Calculated properties

compound & symmetry & functional & result \\
\hline
Ba$_2$Sr$_3$CaMg$_2$Si$_4$O$_{16}$ & Pm, No. 6 & r²SCAN & refractive index for polarisation parallel to the c-axis 1.761; refractive index for polarisation parallel to the b-axis 1.761; refractive index n$_a$ (E ∥ a) 1.802 \\
Cu$_3$TaTe$_2$Se$_2$ & Cmm2, No. 35 & r2SCAN and r2SCAN+rVV10 & refractive index n$_a$ (E ∥ a) 2.869; refractive index for polarisation parallel to the b-axis 2.759; refractive index for polarisation parallel to the c-axis 2.766 \\
Al2BiSb & I-42d & r²SCAN & ordinary refractive index 3.465; refractive index for polarisation parallel to the c-axis 3.465 \\
CuZn2AlTe4 & I-42m & r2SCAN and r2SCAN+rVV10 & ordinary refractive index 2.870; refractive index for polarisation parallel to the c-axis 2.864 \\